Simulation summary

Calculations on InGa5P5Sb in P3m1 with r²SCAN yield a cell volume (12 atoms) of 269.9 Å³.